First-principles data

r2SCAN meta-GGA predicts that a-Zr67W28Ir5 (remark: a learned potential made the glass; some cells are partly ordered) has a vibrational entropy at 300 K of 4.75 k_B per atom and a zero-point energy of 24.4 meV/atom.